Calculated properties

Within r2SCAN, Y3FeAl3Sn2 (P-62m) is found to have an avg. spin mag. moment per Fe integration sphere of 2.14 μ_B.
Within r2SCAN+U, FeGaIrO6 (P-31c, no. 163) is found to have an avg. spin mag. moment per Fe integration sphere of 4.00 μ_B and an avg. spin mag. moment per Ir integration sphere of 1.00 μ_B.
HfVAl (Imma, no. 74) was studied in r2SCAN, where its avg. spin mag. moment per V integration sphere equals 1.73 μ_B.
MnRh2O6 (P42/mnm) was studied in r2SCAN, where its avg. spin mag. moment per Mn integration sphere equals 2.44 μ_B.